Simulation summary

Compound & Symmetry & Functional & Average LO phonon energy [meV] \\
\hline
As2Ba4S & #122 & r2SCAN+rVV10 and r2SCAN & 22 \\